Simulation summary

At the DFT (r2SCAN) level, Ni2Rh3Pt4 (space group C2/m) shows a first-neighbor distance r(Rh–Rh) of 2.64 Å, a closest Ni–Rh contact distance of 2.66 Å, a closest Ni–Pt contact distance of 2.67 Å and a closest Rh–Pt contact distance of 2.67 Å. At the DFT (r2SCAN) level, CaKSb (space group P63/mmc, no. 194) shows an atomic volume of 32.1 Å^3/atom. According to r2SCAN+U+rVV10 shifted to the HSE06 gap, TiUBr6 (space group C2/m, no. 12) has a calculated excess of the optical onset over the energy gap of 0.03 eV, a direct-transition absorption onset at α = 10 × 10⁴ cm⁻¹ of 1.25 eV and an ideal solar conversion efficiency of a 0.5 micron thick PV cell without phonon-assisted absorption of 23.9 %. According to r2SCAN+rVV10, glassy Si51C28N15H6 (mass density 2.191 g cm⁻³) (remark: a learned potential made the glass; this method failed its lab check; its conductivities tend to be low) has a harmonic Allen-Feldman heat conductivity at 300 K of 0.788 W/(m·K) and a thermal diffusivity (300 K) of 0.468 mm²/s. At the DFT (r2SCAN) level, CaSc5Au6 (space group Immm) shows a Bader partial charge averaged over Ca sites of 1.37 e, a Bader partial charge averaged over Sc sites of 1.66 e and a Bader partial charge averaged over Au sites of -1.61 e. According to DFT (r2SCAN), Rh3Cu (space group P4/mmm, no. 123) has an enthalpy of formation of 0.04 eV per atom. At the DFT (r2SCAN) level, Re2WTi (space group Fm-3m, no. 225) shows a plasma frequency anisotropy ωp,mid/ωp,max along the principal axes of 1, a solar absorptivity of a planar surface of 39 %, a T_vis (daylight, 10 nm thick film) of 19 %, a −Re(ε)/Im(ε) at a wavelength of 633 nm of 0.07, an optical reflectivity at a wavelength of 633 nm of 60 % and a 633 nm reflectivity contrast between light polarizations of 0 points. At the DFT (r2SCAN) level, Sr4SnS5 (space group I4/m) shows a hole effective mass mh* harmonically averaged over directions of 0.381 m₀. At the r2SCAN+rVV10 shifted to the HSE06 gap level, Sn2Cs3Br4Cl3 (space group Immm, no. 71) shows a calculated excess of the optical onset over the energy gap of 0.00 eV, a direct-transition absorption onset at α = 10 × 10⁴ cm⁻¹ of 2.28 eV, a direct optical absorption coefficient α at λ = 589 nm of 6.2 per μm and an ideal solar conversion efficiency of a 0.5 micron thick PV cell without phonon-assisted absorption of 32.8 %. According to r2SCAN+rVV10, HgNO4H (space group P21/c, no. 14) has an energy above the ground-state hull of 0.0 meV atom⁻¹, a cohesive energy of the solid of 3.31 eV per atom, a D_calc of 5.73 g/cm^3 and a formation enthalpy with spin-orbit coupling of -0.555 eV per atom. At the RPA@r2SCAN level, Pt2TiLaGe2 (space group P-3m1, no. 164) shows an enthalpy of formation of -0.96 eV per atom. According to DFT (r2SCAN), Mg2MnCr3S8 (space group R-3m) (at 300 K) has an ω at 50% κph accumulation (100 nm grains) of 75 cm⁻¹ and an ω at 90% κph accumulation (100 nm grains) of 218 cm⁻¹. At the DFT (r2SCAN) level, CuLiSi (space group Pnma, no. 62) shows a width of the transparency window above the lowest plasmon of 0.00 eV, a spectral bandwidth of optical hyperbolicity of 0.00 eV, a chroma in the L*a*b* color space of 2, a L* value of 87, an a* (redness/greenness) of 0.00 and a b* value of 2. At the r2SCAN shifted to the HSE06 gap level, BaK2Sb2O7 (space group I4/mmm, no. 139) shows a calculated excess of the optical onset over the energy gap of 0.36 eV, a direct-transition absorption onset at α = 10 × 10⁴ cm⁻¹ of 2.93 eV, a direct optical absorption coefficient α at λ = 589 nm of 1.3 per μm and an ideal solar conversion efficiency of a 0.5 micron thick PV cell without phonon-assisted absorption of 16.1 %. According to hybrid DFT (HSE06), W2VSi6 (001) (space group C222, no. 21) (thickness t = 6.4 Å) (remark: doubtful: it includes the strain energy of another functional's geometry) has a surface energy per unit area of 2.40 J/m^2. At the DFT (r2SCAN) level, trigonal LaSc3B4O12 shows a bulk elastic modulus of 160 GPa. At the r2SCAN with HSE06 band edges level, F on O's site in Na2MgSi5O12 (space group P2/c) (site 4g at 0.19 0.49 0.9) shows a number of singly occupied orbitals in the +1 charge state of 0.00, a number of singly occupied orbitals in the 0 charge state of 1 and a number of singly occupied orbitals in the -1 charge state of 0.00. According to r2SCAN+rVV10, K2RhBr5 (space group Cmcm) has an energy above the ground-state hull of 37 meV atom⁻¹, a cohesive energy of the solid of 3.12 eV per atom and a D_calc of 3.83 g/cm^3. At the PET-OMAD-S+D3(BJ) (machine-learned potential) level, HfZrPt2AlBi (space group I-4) (-1% uniaxial strain along [001]) shows an energy relative to the unstrained structure of 1.027 meV atom⁻¹ and a uniaxial stress σ (positive in tension) of -1.637 GPa. At the r2SCAN+rVV10 level, CdCu2GeTe2Se2 (space group Fmm2, no. 42) shows a ratio of bulk modulus to shear modulus of 2.60, a longitudinal sound velocity of 3.90 km/s, a speed of sound (transverse waves) of 1.97 km/s, an average acoustic velocity of 2.20 km/s, a Debye temperature of 223 K and a minimum lattice thermal conductivity of 0.50 W/(m·K). According to r2SCAN+rVV10, C4H4Br2CuN8O6 (space group P21/c) has a 300 K effective density of valence-band states NV of 3.5e+20 per cm³, an energy separation to the next valence band of the same spin of 0.00 eV and an energy separation between the spin-up and spin-down valence-band maxima of 0.30 eV. According to DFT (r2SCAN), the (131) surface of Na2PdO3 (space group C2/m) (ending in O over Na2PdO) has a height of occupied surface states above the valence-band maximum (VBM) of 0.36 eV, an E_CBM − ESS (lowest unoccupied surface state) of 0.57 eV and a mean in-plane tensile surface stress of 0.8 N/m. According to BLYP, AlMo (space group P4/nmm, no. 129) has an atomic volume of 16.0 Å^3/atom. At the r2SCAN+rVV10 with HSE06 band edges level, Sb_Ge in CdCu2GeTeSe3 (space group Cm, no. 8) (at the defect's most favorable μ limit) shows a formation energy ΔEf with the Fermi level at the center of the bandgap of 1.06 eV.